DFT results

Mo2P3 (C2/m) by HSE06 → unit cell volume (Z = 4) 302.9 Å³
PbBiO2Cl (Cmcm) by BLYP → unit cell volume 438.6 Å³, number of formula units Z 4, volume per atom 21.93 Å³
ScB4Sb5 (I-4) by HSE06 → unit cell volume 418.1 Å³, number of atoms in the cell 20, volume per atom 20.90 Å³
SnCoCuAg (Pmmm) by PBEsol → unit cell volume (4 atoms) 57.94 Å³